Computed values

trigonal TaTi$_3$Sb$_2$P$_2$ (space group P3m1, trigonal); optB86b-vdW; cell volume V (8 atoms): 144.3 Å³
cubic NaH (sodium hydride) (space group Fm$\bar{3}$m, cubic); PBEsol; unit-cell volume (Z = 4): 110.0 Å³